First-principles data

Calculations on gamma-phosphorus(V) nitride with r2SCAN yield a 44 component of the elastic stiffness tensor in Voigt notation of 74.5 GPa, a 55 component of the elastic stiffness tensor in Voigt notation of 124 GPa and a 66 component of the elastic stiffness tensor in Voigt notation of 107 GPa.
With HSE06, we obtain for Zn2Sc2O5 (R3m) a computed electronic band gap of 4.29 eV.
With r2SCAN+rVV10, we obtain for C32H26F10N2O4 (P-1) a N 2p electron count per atom (filled states) of 3.5, an occupied N 2p band centre relative to the VBM of -5.83 eV, a F 2p electron count per atom (filled states) of 5.2 and an occupied F 2p band centre relative to the VBM of -6.36 eV.
With HSE06, we obtain for a defect pair of the As vacancy and substitutional Be on the Al site in cubic aluminium arsenide (remark: shallow levels aren't counted) a highest stable q of 2 e.